At the vdW-DF-cx level, GaIBr (C2/m) shows a unit cell volume of 439.3 Å³ and a number of formula units Z of 4.
At the AM05 level, W2O5 (C2/c) shows a unit cell volume of 329.0 Å³ and a number of atoms in the cell of 28.